Compound & Space group & Functional & Volume of the conventional unit cell [Å³] & Number of formula units Z & Volume per atom [Å³] \\
\hline
monoclinic IrPdNi2Si4 & Pm & PET-OMat-S (machine-learned potential) & 108.8 & 1 & 13.59 \\